Calculated properties

crystal	space group	method	result
RbGeSbS4	P21/c	r²SCAN+rVV10	unsigned quadrupole coupling constant (QCC) of Ge 28.0 MHz; highest Ge NQR frequency 4.56 MHz; antimony electric field gradient (V$_{zz}$) -17.5 ×10²¹ V/m²; electric field gradient asymmetry η at the antimony nucleus 0.19; unsigned quadrupole coupling constant (QCC) of Sb 229 MHz; highest Sb NQR frequency 68.3 MHz
K2Li2TiSe4	I-42m	r²SCAN+rVV10	unsigned quadrupole coupling constant (QCC) of Li 0.060 MHz; highest Li NQR frequency 0.032 MHz; titanium electric field gradient (V$_{zz}$) 0.53 ×10²¹ V/m²; electric field gradient asymmetry η at the titanium nucleus 0.00; unsigned quadrupole coupling constant (QCC) of Ti 3.18 MHz; highest Ti NQR frequency 0.681 MHz
Ni$_2$Pt$_6$Zn	P4$_2$/mnm	r²SCAN	unsigned quadrupole coupling constant (QCC) of Zn 6.86 MHz; highest Zn NQR frequency 2.02 MHz
BaPd$_2$InSi	P4/nmm	r²SCAN	unsigned quadrupole coupling constant (QCC) of In 76.8 MHz; highest In NQR frequency 12.8 MHz; silicon electric field gradient (V$_{zz}$) -1.24 ×10²¹ V/m²; electric field gradient asymmetry η at the silicon nucleus 0.00